Computed values

With r2SCAN, we obtain for tetragonal potassium iridium boride (KIr2B2) (I4/mmm) a phonon-limited resistivity at 300 K along the most conductive direction (r2SCAN) of 18.53 μΩ·cm.

Calculations on tetragonal CeOsPN (P4/nmm) with r2SCAN yield a phonon-limited resistivity at 300 K along the most conductive direction (r2SCAN) of 19.01 μΩ·cm.